Simulation summary

compound, space group, theory, remark, result
Sr₂NiGa₅Si, Pma2, r²SCAN, -, total spin moment 0.00 μB per formula unit
Cs2AgCrCl6, P-3m1, r2SCAN+U, -, net moment 0.00 μB/formula unit
Ba₄Sr₈Ca₄LaAsS₁₆, I4/m, r2SCAN+rVV10, -, total spin moment 0.00 μB per formula unit
Hf₂TiNbN₄, P4/mmm, r²SCAN, -, total magnetization per formula unit 0.00 μB
half-Heusler TiNiSi, -, r²SCAN, -, net magnetic moment 0.00 μB per formula unit
YZrCo₆, R3m, PBE, -, net magnetic moment 6.39 μB per formula unit
MnGeO2, Cmc21, mBJ, -, net magnetic moment 0.00 μB per formula unit
Li₂FeNi₃O₈, R3̄m, LDA, -, total magnetic moment 0.18 μB per formula unit
CuSi2P3, Cc, r2SCAN+rVV10, -, magnetic moment 0.00 μB/formula unit
NbNi31, I4/mmm, r²SCAN, -, net moment per formula unit 20.83 μB
ZnCr2ZrSe6, Pmma, r2SCAN+rVV10, the magnetic order is undecided, magnetic moment 4.5 μB per formula unit
NaMg₄GaP₄, C2/m, LAK, -, net magnetic moment 0.00 μB per formula unit
Cu₃GeO₅, P1̄, r²SCAN, -, net magnetic moment 0.25 μB per formula unit
Ti₄BN₃, C2/m, r²SCAN, -, magnetic moment 0.00 μB/formula unit
K2SnSi3O9, R3, r²SCAN, -, magnetic moment 0.00 μB/formula unit
UGa3, Pm-3m, r²SCAN, -, M_tot 0.00 μB per formula unit
Ni₂PaO₆, C2/m, r2SCAN+U, -, total magnetic moment 1.00 μB per formula unit
PdPb₅Bi₂, I4/m, r²SCAN, -, magnetic moment 0.00 μB/formula unit
Ac3AlTe6, Cmc21, r²SCAN, -, total spin moment 0.00 μB/formula unit
Sr2FeTaO6, P4/mmm, PBEsol, other calculations of this phase find no net moment, net magnetic moment 3.65 μB/formula unit
Co₃NiAl₂, Amm2, PBEsol, another spin order may be lower, total spin moment per formula unit 3.75 μB
Ba₂Nb₂O₅N, Pmma, r²SCAN, -, magnetic moment per formula unit 0.00 μB
Li₃Y₂AlN₄, P3̄m1, r²SCAN, -, net moment 0.00 μB/formula unit
SnO₂ (tin dioxide), P4₂/mcm, r2SCAN+rVV10, -, total magnetic moment 0.00 μB/formula unit